DFT results

According to r2SCAN, MgZr3Al [Cmcm] has a reflectance (450 nm) of 53 %, a reflectance (550 nm) of 58 %, a reflectance (633 nm) of 57 % and a reflectance (650 nm) of 57 %.
At the r2SCAN level, YRhAl5 [P4/mmm, no. 123] shows a reflectance (450 nm) of 50 %, a reflectance (550 nm) of 53 %, a reflectance (633 nm) of 54 % and a reflectance (650 nm) of 54 %.